Calculations on intermetallic SrCa₁₂Zn₆ in Im3̄ with r²SCAN yield an EFG asymmetry (Zn) of 0.60, a magnitude of CQ(Zn) of 3.32 MHz and a highest zero-field quadrupole resonance frequency of the Zn nuclei of 0.937 MHz.
Calculations on intermetallic HfNbIr₂ in P4/mmm with r²SCAN yield an EFG asymmetry (Hf) of 0.00, a principal component of the electric field gradient at the niobium site of 0.68 ×10²¹ V/m² and an EFG asymmetry (Nb) of 0.00.
With r²SCAN, we obtain for intermetallic LiMgPd₄Sn₂ in R3̄m an EFG asymmetry (Sn) of 0.00.
Calculations on Ta₂FeCoIr₂Zn₂ in P4̄m2 with r²SCAN yield an EFG asymmetry (Ta) of 0.86, a principal component of the electric field gradient at the iron site of 0.87 ×10²¹ V/m² and an EFG asymmetry (Fe) of 0.93.
With r²SCAN, we obtain for aluminogermanate sodalite Li₄Al₃Ge₃O₁₂Cl an EFG asymmetry (Ge) of 0.00, a magnitude of CQ(Ge) of 1.96 MHz, a highest zero-field quadrupole resonance frequency of the Ge nuclei of 0.327 MHz, a principal component of the electric field gradient at the oxygen site of 8.75 ×10²¹ V/m², an EFG asymmetry (O) of 0.51 and a magnitude of CQ(O) of 5.42 MHz.
Calculations on HfNiPtZn in I-4m2 with r²SCAN yield an EFG asymmetry (Hf) of 0.00, a principal component of the electric field gradient at the nickel site of -4.61 ×10²¹ V/m² and an EFG asymmetry (Ni) of 0.00.
Calculations on intermetallic Mg₂InAl in I4/mmm with r²SCAN yield an EFG asymmetry (Al) of 0.00, a magnitude of CQ(Al) of 3.41 MHz and a highest zero-field quadrupole resonance frequency of the Al nuclei of 1.02 MHz.
Calculations on HfPt9Sn2 in P4/mmm with r²SCAN yield an EFG asymmetry (Hf) of 0.00, a principal component of the electric field gradient at the tin site of 1.44 ×10²¹ V/m² and an EFG asymmetry (Sn) of 0.00.
With r²SCAN, we obtain for CuZnAl4 in I41/amd an EFG asymmetry (Al) of 0.93, a magnitude of CQ(Al) of 2.45 MHz and a highest zero-field quadrupole resonance frequency of the Al nuclei of 0.655 MHz.
Calculations on LaRhAuSi2 in I-4m2 with r²SCAN yield an EFG asymmetry (La) of 0.00, a principal component of the electric field gradient at the rhodium site of -1.76 ×10²¹ V/m² and an EFG asymmetry (Rh) of 0.00.
With r²SCAN, we obtain for intermetallic SrCaZn₂Sn₂ in P3̄m1 an EFG asymmetry (Zn) of 0.00, a magnitude of CQ(Zn) of 28.9 MHz, a highest zero-field quadrupole resonance frequency of the Zn nuclei of 8.66 MHz, a principal component of the electric field gradient at the tin site of -4.30 ×10²¹ V/m² and an EFG asymmetry (Sn) of 0.00.
Calculations on Rb₂LiRh₃F₁₂ (rubidium lithium rhodium fluoride) in R3̄m with r²SCAN yield an EFG asymmetry (Rh) of 0.12.
With r²SCAN, we obtain for EuAuAs (europium gold arsenide) in P6₃/mmc an EFG asymmetry (Eu) of 0.00, a principal component of the electric field gradient at the arsenic site of -16.7 ×10²¹ V/m² and an EFG asymmetry (As) of 0.00.
With r²SCAN, we obtain for intermetallic HfPdAu in I4mm an EFG asymmetry (Hf) of 0.00, a principal component of the electric field gradient at the palladium site of -5.97 ×10²¹ V/m² and an EFG asymmetry (Pd) of 0.00.
With r²SCAN, we obtain for intermetallic Sr₂CaGa₂ in P4/mbm an EFG asymmetry (Ga) of 0.35, a magnitude of CQ(Ga) of 24.9 MHz and a highest zero-field quadrupole resonance frequency of the Ga nuclei of 12.7 MHz.
With r²SCAN+U, we obtain for LiInNpBr₆ (lithium indium neptunium bromide) in P3̄1c an EFG asymmetry (Br) of 0.82, a magnitude of CQ(Br) of 83.5 MHz and a highest zero-field quadrupole resonance frequency of the Br nuclei of 46.2 MHz.